First-principles data

When BeZn2Te3 (Imm2) is calculated with r2SCAN+D3(BJ)-ATM, the conventional cell volume (12 atoms) is 313.1 Å³.